crystal  symmetry  case  method  remark  electron effective mass m* [m₀]  experiment
cubic Cr$_3$Ga$_5$O$_{12}$  #199  -  r2SCAN+U  -  0.71  -
tetragonal ordered Al$_{0.25}$Sc$_{0.25}$In$_{0.5}$N  #119  -  DFT-PBEsol  doubtful  0.17  -
cubic Al$_2$HgO$_4$  #227  -  r2SCAN+rVV10  -  0.27  -
rhombohedral GaTlO$_2$  #155  -  DFT-r2SCAN  -  0.63  -
wurtzite MgS  P63mc  -  DFT-PBEsol  -  0.26  -
Al2AsSb  P-4m2  -  DFT-PBEsol  -  0.13  -
trigonal HgPbSe$_2$  #156  -  DFT-PBE  -  0.14  -
cubic zinc(II) sulfide  -  ε$_{biax}$ = +3% in the (001) plane  DFT-PBEsol  -  0.16  unstrained ZnS (zincblende, F-43m): electron mass 0.3 m_e (298 K)
monoclinic Cd$_3$PbSe$_4$  #8  under biaxial strain of +2.4% in the (100) plane, other dimensions fixed  DFT (LDA)  doubtful: the k-points may have missed a band edge, or a crossing of bands  0.26  -
2H-copper(I) gallium oxide  #194  -  DFT-r2SCAN  -  0.48  -
zircon-type lutetium vanadate  -  -  DFT-PBEsol  -  1.09  -
trigonal zinc silicon nitride (ZnSiN$_2$)  #156  ε$_{biax}$ = -1% in the (10$\bar{1}$0) plane  DFT-PBEsol  -  0.25  -